DFT results

[r2SCAN meta-GGA] Fe3Co8Ga5 in R-3m: electrons per atom (filled shells, Ga 4p) = 2.6, band centre from the Fermi level (filled shells, Ga 4p) = -4.18 eV
[r2SCAN meta-GGA] Ti5Ru4Ag in P4/mmm: mean Bader basin volume (Ti) = 9.6 Å³, mean Bader basin volume (Ru) = 20.1 Å³, mean Bader basin volume (Ag) = 21.5 Å³
[HSE06 hybrid DFT] CoPdAs6 in C2/m: sizes of the largest moments within atomic spheres (Co) = 0.93 μB, sizes of the largest moments within atomic spheres (Pd) = 0.13 μB
[r2SCAN meta-GGA] Zr2FePtSb2 in I-42d, No. 122, at 600 K: cubic forces at classical thermal displacements percent of harmonic = 17, four phonon percent of heat carrying phonons scattering = 6, tunnelling percent of conductivity = 6
[r²SCAN with HSE06 band edges] Y6MoO12 in R-3, No. 148, Mo interstitial (remark: further charges may be stable): transition level above valence band (+6/+5) = 1.77 eV, transition level below conduction band (+6/+5) = 1.87 eV, transition level above valence band (+5/+4) = 2.31 eV, transition level below conduction band (+5/+4) = 1.33 eV, transition level above valence band (+4/+3) = 2.50 eV, transition level below conduction band (+4/+3) = 1.15 eV
[HSE06 hybrid DFT] Al(SeO3)2·2H2O in P2_1/c, No. 14: calculated gap of one spin = 6.34 eV
[r²SCAN with HSE06 band edges] NdPS in Pnma, No. 62, H in an interstitial position (remark: 4f levels left out): transition level above valence band (+1/0) = 0.75 eV, transition level below conduction band (+1/0) = 0.02 eV
[r2SCAN meta-GGA] TaNbSi2N6 in P2_1/c, No. 14: volume = 11.8 Å³/atom